Calculated properties

We ran a learned potential, harmonic, on a structure that the potential relaxed and DFT didn't on Y2NiAu3Ge4 (space group P-4m2) (element: Y) and found that its first phononic band gap edge ratio from a machine-learned interatomic potential (upper/lower, 1 when there is no gap) is 1.14, its ZPE (MLIP) is 24.3 meV/atom, its vibrational entropy at 298 K from a machine-learning potential is 417 J/(mol K), its average vibrational frequency of Y from a machine-learning potential is 114 1/cm and its single-axis rms vibrational amplitude of yttrium at 298 K with a machine learning interatomic potential is 0.093 Å.
We ran a learned potential, harmonic, on a structure that the potential relaxed and DFT didn't on Ta3As2O10F (space group C2) and found that its first phononic band gap edge ratio from a machine-learned interatomic potential (upper/lower, 1 when there is no gap) is 1, its ZPE (MLIP) is 71.2 meV/atom and its vibrational entropy at 298 K from a machine-learning potential is 309 J/(mol K).
We ran a learned potential, harmonic, on a structure that the potential relaxed and DFT didn't on MgNbGe (space group Pnma) (element: Ge) and found that its first phononic band gap edge ratio from a machine-learned interatomic potential (upper/lower, 1 when there is no gap) is 1.05, its ZPE (MLIP) is 38.5 meV/atom, its vibrational entropy at 298 K from a machine-learning potential is 85.5 J/(mol K), its average vibrational frequency of Ge from a machine-learning potential is 182 1/cm and its single-axis rms vibrational amplitude of germanium at 298 K with a machine learning interatomic potential is 0.074 Å.
When orthorhombic NiHfH<sub>3</sub> (space group Cmcm) (element: H) is calculated with PET-MAD, harmonic (on a structure that the potential relaxed and DFT didn't), the first phononic band gap edge ratio from a machine-learned interatomic potential (upper/lower, 1 when there is no gap) is 2.67, the ZPE (MLIP) is 122.8 meV/atom, the vibrational entropy at 298 K from a machine-learning potential is 80.0 J/(mol K), the harmonic heat capacity at 298 K by a learned potential is 63.0 J/(mol K), the average vibrational frequency of H from a machine-learning potential is 1008 1/cm and the single-axis rms vibrational amplitude of hydrogen at 298 K with a machine learning interatomic potential is 0.142 Å.
We ran PET-MAD, harmonic (on a structure that the potential relaxed and DFT didn't) on tetragonal HfH<sub>2</sub> (space group I4/mmm) (element: H) and found that its first phononic band gap edge ratio from a machine-learned interatomic potential (upper/lower, 1 when there is no gap) is 4.91, its ZPE (MLIP) is 156.0 meV/atom, its vibrational entropy at 298 K from a machine-learning potential is 39.6 J/(mol K), its harmonic heat capacity at 298 K by a learned potential is 29.4 J/(mol K), its average vibrational frequency of H from a machine-learning potential is 1190 1/cm and its single-axis rms vibrational amplitude of hydrogen at 298 K with a machine learning interatomic potential is 0.130 Å.
We ran PET-MAD, harmonic (on a structure that the potential relaxed and DFT didn't) on vacancy-ordered double perovskite Cs2PdBr6 (space group Fm-3m) and found that its first phononic band gap edge ratio from a machine-learned interatomic potential (upper/lower, 1 when there is no gap) is 1.41, its ZPE (MLIP) is 18.5 meV/atom, its vibrational entropy at 298 K from a machine-learning potential is 442.8 J/(mol K) and its harmonic heat capacity at 298 K by a learned potential is 218.7 J/(mol K).
When Na2Mn5I12 (space group P2/m) (element: I) is calculated with PET-OMat, harmonic (on a structure that the potential relaxed and DFT didn't), the first phononic band gap edge ratio from a machine-learned interatomic potential (upper/lower, 1 when there is no gap) is 1, the ZPE (MLIP) is 15.9 meV/atom, the vibrational entropy at 298 K from a machine-learning potential is 960 J/(mol K), the harmonic heat capacity at 298 K by a learned potential is 466 J/(mol K) and the average vibrational frequency of I from a machine-learning potential is 69 1/cm.
We ran PET-OMAD, harmonic (on a structure that the potential relaxed and DFT didn't) on RhCuH2 (space group P4/mmm) (element: H) and found that its first phononic band gap edge ratio from a machine-learned interatomic potential (upper/lower, 1 when there is no gap) is 1.32, its ZPE (MLIP) is 79.1 meV/atom, its vibrational entropy at 298 K from a machine-learning potential is 80.0 J/(mol K), its harmonic heat capacity at 298 K by a learned potential is 70.0 J/(mol K), its average vibrational frequency of H from a machine-learning potential is 693 1/cm and its single-axis rms vibrational amplitude of hydrogen at 298 K with a machine learning interatomic potential is 0.187 Å.
When Ti3C2O (space group P63/mmc) (element: O) is calculated with a learned potential, harmonic, on a structure that the potential relaxed and DFT didn't, the first phononic band gap edge ratio from a machine-learned interatomic potential (upper/lower, 1 when there is no gap) is 1.34, the ZPE (MLIP) is 77.5 meV/atom, the vibrational entropy at 298 K from a machine-learning potential is 85.8 J/(mol K), the average vibrational frequency of O from a machine-learning potential is 355 1/cm and the single-axis rms vibrational amplitude of oxygen at 298 K with a machine learning interatomic potential is 0.072 Å.
We ran PET-MAD, harmonic (on a structure that the potential relaxed and DFT didn't) on Pd5InP (space group P4/mmm) and found that its first phononic band gap edge ratio from a machine-learned interatomic potential (upper/lower, 1 when there is no gap) is 1.21, its ZPE (MLIP) is 28.9 meV/atom, its vibrational entropy at 298 K from a machine-learning potential is 245.7 J/(mol K) and its harmonic heat capacity at 298 K by a learned potential is 165.2 J/(mol K).
We ran a learned potential, harmonic, on a structure that the potential relaxed and DFT didn't on HfIrGe (space group P-62m) and found that its first phononic band gap edge ratio from a machine-learned interatomic potential (upper/lower, 1 when there is no gap) is 1.06, its ZPE (MLIP) is 28.6 meV/atom and its vibrational entropy at 298 K from a machine-learning potential is 108.6 J/(mol K).
We ran PET-MAD, harmonic (on a structure that the potential relaxed and DFT didn't) on monoclinic Ga<sub>5</sub>Te<sub>6</sub>Cl<sub>3</sub> (space group Pm) and found that its first phononic band gap edge ratio from a machine-learned interatomic potential (upper/lower, 1 when there is no gap) is 1.18, its ZPE (MLIP) is 25.3 meV/atom, its vibrational entropy at 298 K from a machine-learning potential is 585 J/(mol K) and its harmonic heat capacity at 298 K by a learned potential is 333 J/(mol K).
When orthorhombic In<sub>4</sub>NiYb (space group Cmcm) (element: Ni) is calculated with a learned potential, harmonic, on a structure that the potential relaxed and DFT didn't, the first phononic band gap edge ratio from a machine-learned interatomic potential (upper/lower, 1 when there is no gap) is 1.08, the ZPE (MLIP) is 20.5 meV/atom, the vibrational entropy at 298 K from a machine-learning potential is 262.2 J/(mol K), the average vibrational frequency of Ni from a machine-learning potential is 168 1/cm and the single-axis rms vibrational amplitude of nickel at 298 K with a machine learning interatomic potential is 0.093 Å.
When monoclinic CdI<sub>2</sub>O<sub>6</sub> (space group P2<sub>1</sub>) is calculated with a learned potential, harmonic, on a structure that the potential relaxed and DFT didn't, the first phononic band gap edge ratio from a machine-learned interatomic potential (upper/lower, 1 when there is no gap) is 1.18, the ZPE (MLIP) is 62.9 meV/atom and the vibrational entropy at 298 K from a machine-learning potential is 221.4 J/(mol K).
When tetragonal TaKCl<sub>6</sub> (space group I-4) is calculated with a learned potential, harmonic, on a structure that the potential relaxed and DFT didn't, the first phononic band gap edge ratio from a machine-learned interatomic potential (upper/lower, 1 when there is no gap) is 1.14, the ZPE (MLIP) is 29.9 meV/atom and the vibrational entropy at 298 K from a machine-learning potential is 319.2 J/(mol K).
When orthorhombic Na<sub>2</sub>KPO<sub>4</sub> (space group Pnma) is calculated with PET-MAD, harmonic, on a structure that the potential relaxed and DFT didn't, the first phononic band gap edge ratio from a machine-learned interatomic potential (upper/lower, 1 when there is no gap) is 1.34, the ZPE (MLIP) is 69.4 meV/atom and the vibrational entropy at 298 K from a machine-learning potential is 185.6 J/(mol K).